DFT results

When GaZn2Sc [P4/mmm] is calculated with r2SCAN, the scandium electric field gradient (V_zz) is 0.40 ×10²¹ V/m², the electric field gradient asymmetry η at the scandium nucleus is 0.00, the unsigned quadrupole coupling constant (QCC) of Sc is 2.11 MHz, the highest nuclear quadrupole resonance frequency of scandium is 0.451 MHz, the zinc electric field gradient (V_zz) is 2.56 ×10²¹ V/m² and the electric field gradient asymmetry η at the zinc nucleus is 0.04.
When SnAu2Mg [Cmcm] is calculated with r2SCAN, the magnesium electric field gradient (V_zz) is 0.29 ×10²¹ V/m², the electric field gradient asymmetry η at the magnesium nucleus is 0.80, the unsigned quadrupole coupling constant (QCC) of Mg is 1.39 MHz, the highest nuclear quadrupole resonance frequency of magnesium is 0.379 MHz, the tin electric field gradient (V_zz) is 7.92 ×10²¹ V/m² and the electric field gradient asymmetry η at the tin nucleus is 0.70.
When SbTeAt [C2/m] is calculated with r²SCAN+rVV10, the antimony electric field gradient (V_zz) is -14.3 ×10²¹ V/m², the electric field gradient asymmetry η at the antimony nucleus is 0.11, the unsigned quadrupole coupling constant (QCC) of Sb is 188 MHz, the highest nuclear quadrupole resonance frequency of antimony is 56.4 MHz, the tellurium electric field gradient (V_zz) is 21.2 ×10²¹ V/m² and the electric field gradient asymmetry η at the tellurium nucleus is 0.54.
We ran r²SCAN+rVV10 on C28H46Mn [P-1] and found that its manganese electric field gradient (V_zz) is 4.93 ×10²¹ V/m², its electric field gradient asymmetry η at the manganese nucleus is 0.26, its unsigned quadrupole coupling constant (QCC) of Mn is 39.3 MHz and its highest nuclear quadrupole resonance frequency of manganese is 11.6 MHz.
When Sr5Ti4MoO15 [Cmmm] is calculated with r²SCAN+U, the molybdenum electric field gradient (V_zz) is 4.09 ×10²¹ V/m², the electric field gradient asymmetry η at the molybdenum nucleus is 0.60, the unsigned quadrupole coupling constant (QCC) of Mo is 2.18 MHz and the highest nuclear quadrupole resonance frequency of molybdenum is 0.616 MHz.
When Al12CoFe [Amm2] is calculated with r2SCAN, the iron electric field gradient (V_zz) is 2.31 ×10²¹ V/m², the electric field gradient asymmetry η at the iron nucleus is 0.43, the cobalt electric field gradient (V_zz) is 1.79 ×10²¹ V/m², the electric field gradient asymmetry η at the cobalt nucleus is 0.26, the unsigned quadrupole coupling constant (QCC) of Co is 18.2 MHz and the highest nuclear quadrupole resonance frequency of cobalt is 3.86 MHz.
When NdTlSe2 [R-3m] is calculated with r²SCAN+rVV10, the thallium electric field gradient (V_zz) is -4.83 ×10²¹ V/m², the electric field gradient asymmetry η at the thallium nucleus is 0.00, the selenium electric field gradient (V_zz) is 2.21 ×10²¹ V/m² and the electric field gradient asymmetry η at the selenium nucleus is 0.00.
When ScTlF4 [C2/c] is calculated with r2SCAN, the thallium electric field gradient (V_zz) is -8.78 ×10²¹ V/m², the electric field gradient asymmetry η at the thallium nucleus is 0.68, the scandium electric field gradient (V_zz) is -3.89 ×10²¹ V/m², the electric field gradient asymmetry η at the scandium nucleus is 0.03, the unsigned quadrupole coupling constant (QCC) of Sc is 20.7 MHz and the highest nuclear quadrupole resonance frequency of scandium is 4.44 MHz.
When Sn2GaCoTe [P4/mmm] is calculated with r2SCAN, the cobalt electric field gradient (V_zz) is -4.73 ×10²¹ V/m², the electric field gradient asymmetry η at the cobalt nucleus is 0.00, the unsigned quadrupole coupling constant (QCC) of Co is 48.1 MHz, the highest nuclear quadrupole resonance frequency of cobalt is 10.3 MHz, the gallium electric field gradient (V_zz) is -25.1 ×10²¹ V/m² and the electric field gradient asymmetry η at the gallium nucleus is 0.00.
We ran r2SCAN on Hf3Ca2O8 [C2/m] and found that its calcium electric field gradient (V_zz) is -1.44 ×10²¹ V/m², its electric field gradient asymmetry η at the calcium nucleus is 0.51, its unsigned quadrupole coupling constant (QCC) of Ca is 1.42 MHz and its highest nuclear quadrupole resonance frequency of calcium is 0.296 MHz.
We ran r2SCAN on Ga3Au4CuY2 [P-4m2] and found that its yttrium electric field gradient (V_zz) is 2.55 ×10²¹ V/m², its electric field gradient asymmetry η at the yttrium nucleus is 0.22, its copper electric field gradient (V_zz) is 0.34 ×10²¹ V/m², its electric field gradient asymmetry η at the copper nucleus is 0.00, its unsigned quadrupole coupling constant (QCC) of Cu is 1.82 MHz and its highest nuclear quadrupole resonance frequency of copper is 0.911 MHz.
We ran r2SCAN on Au3Cu2Pd7 [Fmmm] and found that its copper electric field gradient (V_zz) is -0.38 ×10²¹ V/m², its electric field gradient asymmetry η at the copper nucleus is 0.37, its unsigned quadrupole coupling constant (QCC) of Cu is 2.02 MHz and its highest nuclear quadrupole resonance frequency of copper is 1.03 MHz.
When Ga3Mg2Y [P-3m1] is calculated with r2SCAN, the yttrium electric field gradient (V_zz) is -1.86 ×10²¹ V/m², the electric field gradient asymmetry η at the yttrium nucleus is 0.00, the magnesium electric field gradient (V_zz) is 0.75 ×10²¹ V/m², the electric field gradient asymmetry η at the magnesium nucleus is 0.00, the unsigned quadrupole coupling constant (QCC) of Mg is 3.59 MHz and the highest nuclear quadrupole resonance frequency of magnesium is 1.08 MHz.
We ran r2SCAN on PtBi2AgO6 [R3] and found that its silver electric field gradient (V_zz) is 8.09 ×10²¹ V/m² and its electric field gradient asymmetry η at the silver nucleus is 0.00.
We ran r2SCAN on PuBaO2N [P4/mmm] and found that its barium electric field gradient (V_zz) is 3.99 ×10²¹ V/m², its electric field gradient asymmetry η at the barium nucleus is 0.22, its unsigned quadrupole coupling constant (QCC) of Ba is 22.8 MHz, its highest nuclear quadrupole resonance frequency of barium is 11.5 MHz, its oxygen electric field gradient (V_zz) is -2.26 ×10²¹ V/m² and its electric field gradient asymmetry η at the oxygen nucleus is 0.94.
When VAl2S4 [C2/m] is calculated with r2SCAN, the aluminum electric field gradient (V_zz) is -0.56 ×10²¹ V/m², the electric field gradient asymmetry η at the aluminum nucleus is 0.42, the unsigned quadrupole coupling constant (QCC) of Al is 2.00 MHz, the highest nuclear quadrupole resonance frequency of aluminum is 0.582 MHz, the vanadium electric field gradient (V_zz) is -1.27 ×10²¹ V/m² and the electric field gradient asymmetry η at the vanadium nucleus is 0.68.
We ran r2SCAN on MgNiZn [Imma] and found that its magnesium electric field gradient (V_zz) is 0.44 ×10²¹ V/m², its electric field gradient asymmetry η at the magnesium nucleus is 0.57, its unsigned quadrupole coupling constant (QCC) of Mg is 2.14 MHz, its highest nuclear quadrupole resonance frequency of magnesium is 0.608 MHz, its nickel electric field gradient (V_zz) is -5.00 ×10²¹ V/m² and its electric field gradient asymmetry η at the nickel nucleus is 0.02.
We ran r2SCAN on Nb3Ge [P4_2/n] and found that its germanium electric field gradient (V_zz) is 4.66 ×10²¹ V/m², its electric field gradient asymmetry η at the germanium nucleus is 0.10, its unsigned quadrupole coupling constant (QCC) of Ge is 22.1 MHz and its highest nuclear quadrupole resonance frequency of germanium is 3.68 MHz.
When C7H5Br2NO2 [P-1] is calculated with r²SCAN+rVV10, the nitrogen electric field gradient (V_zz) is -10.1 ×10²¹ V/m², the electric field gradient asymmetry η at the nitrogen nucleus is 0.80, the unsigned quadrupole coupling constant (QCC) of N is 4.99 MHz and the highest nuclear quadrupole resonance frequency of nitrogen is 4.73 MHz.
We ran r2SCAN on InPt6Ba2As [R-3m] and found that its barium electric field gradient (V_zz) is -6.39 ×10²¹ V/m², its electric field gradient asymmetry η at the barium nucleus is 0.00, its unsigned quadrupole coupling constant (QCC) of Ba is 36.5 MHz, its highest nuclear quadrupole resonance frequency of barium is 18.2 MHz, its indium electric field gradient (V_zz) is -21.0 ×10²¹ V/m² and its electric field gradient asymmetry η at the indium nucleus is 0.00.
When Sc2Rh3In2 [R-3m] is calculated with r2SCAN, the scandium electric field gradient (V_zz) is 2.64 ×10²¹ V/m², the electric field gradient asymmetry η at the scandium nucleus is 0.00, the unsigned quadrupole coupling constant (QCC) of Sc is 14.1 MHz, the highest nuclear quadrupole resonance frequency of scandium is 3.01 MHz, the indium electric field gradient (V_zz) is -11.1 ×10²¹ V/m² and the electric field gradient asymmetry η at the indium nucleus is 0.00.
When TiYSbO6 [P-31c] is calculated with r2SCAN, the antimony electric field gradient (V_zz) is 2.64 ×10²¹ V/m², the electric field gradient asymmetry η at the antimony nucleus is 0.00, the unsigned quadrupole coupling constant (QCC) of Sb is 34.7 MHz, the highest nuclear quadrupole resonance frequency of antimony is 10.4 MHz, the oxygen electric field gradient (V_zz) is 6.36 ×10²¹ V/m² and the electric field gradient asymmetry η at the oxygen nucleus is 0.54.
When BaMgIn2Ga [I-4m2] is calculated with r2SCAN, the gallium electric field gradient (V_zz) is -2.95 ×10²¹ V/m², the electric field gradient asymmetry η at the gallium nucleus is 0.00, the unsigned quadrupole coupling constant (QCC) of Ga is 12.2 MHz and the highest nuclear quadrupole resonance frequency of gallium is 6.09 MHz.
When SnGe5Te7 [Cmc21] is calculated with r²SCAN+rVV10, the tin electric field gradient (V_zz) is 7.50 ×10²¹ V/m² and the electric field gradient asymmetry η at the tin nucleus is 0.55.
When Zn3Au2CuHf3 [P-62m] is calculated with r2SCAN, the copper electric field gradient (V_zz) is 2.74 ×10²¹ V/m² and the electric field gradient asymmetry η at the copper nucleus is 0.00.
We ran r2SCAN on RhTa4Si [P4/mcc] and found that its silicon electric field gradient (V_zz) is 4.04 ×10²¹ V/m² and its electric field gradient asymmetry η at the silicon nucleus is 0.00.
We ran r²SCAN+rVV10 on SrCsSbCl6 [P312] and found that its cesium electric field gradient (V_zz) is -1.24 ×10²¹ V/m², its electric field gradient asymmetry η at the cesium nucleus is 0.00, its unsigned quadrupole coupling constant (QCC) of Cs is 0.103 MHz, its highest nuclear quadrupole resonance frequency of cesium is 0.022 MHz, its strontium electric field gradient (V_zz) is 2.07 ×10²¹ V/m² and its electric field gradient asymmetry η at the strontium nucleus is 0.00.
We ran r2SCAN on AuRhNiHf [Pmmm] and found that its nickel electric field gradient (V_zz) is -2.86 ×10²¹ V/m² and its electric field gradient asymmetry η at the nickel nucleus is 0.50.
We ran r2SCAN on AlIn3F6 [Immm] and found that its aluminum electric field gradient (V_zz) is 0.74 ×10²¹ V/m², its electric field gradient asymmetry η at the aluminum nucleus is 0.64, its unsigned quadrupole coupling constant (QCC) of Al is 2.61 MHz and its highest nuclear quadrupole resonance frequency of aluminum is 0.732 MHz.
We ran r2SCAN on TlPdTb [P-62m] and found that its thallium electric field gradient (V_zz) is -18.5 ×10²¹ V/m² and its electric field gradient asymmetry η at the thallium nucleus is 0.28.
We ran r2SCAN on AgBaF4 [C2/c] and found that its silver electric field gradient (V_zz) is -6.71 ×10²¹ V/m², its electric field gradient asymmetry η at the silver nucleus is 0.14, its barium electric field gradient (V_zz) is 5.56 ×10²¹ V/m², its electric field gradient asymmetry η at the barium nucleus is 0.43, its unsigned quadrupole coupling constant (QCC) of Ba is 31.7 MHz and its highest nuclear quadrupole resonance frequency of barium is 16.3 MHz.
When La2CoO5 [Pnma] is calculated with r²SCAN+U, the cobalt electric field gradient (V_zz) is -9.70 ×10²¹ V/m², the electric field gradient asymmetry η at the cobalt nucleus is 0.92, the unsigned quadrupole coupling constant (QCC) of Co is 98.5 MHz and the highest nuclear quadrupole resonance frequency of cobalt is 19.2 MHz.